First-principles data

BaPdZn (P2_13, No. 198); r²SCAN; mean Bader charge (Ba): 1.21 e; mean Bader charge (Pd): -1.10 e; mean Bader charge (Zn): -0.11 e
CdZn3Se4 (Amm2, No. 38); r²SCAN; formation energy: -0.76 eV/atom